DFT results

## Xe [P63/mmc]
rVV10 results
volume: 54.2 Å³/atom

## cubic Na3PSe4 [I-43m], holes
HSE06 with spin–orbit coupling results
peak relaxation-time-normalized power factor at 600 K with S at least 100 μV K⁻¹ in absolute value: 22 ×10¹⁰ W/(m K² s)